Within r2SCAN, WRuZn (P4/nmm) is found to have a ħω_p (intraband, unscreened) of 3.27 eV, a smallest eigenvalue of the unscreened plasma frequency tensor of 1.53 eV, an energy of the lowest plasmon mode of 15.94 eV, an absorptance averaged over the solar spectrum in the opaque limit of 42 %, a visible light transmittance of a 10 nm film of 13 % and an energy width ΔE of the hyperbolic window of 0.13 eV.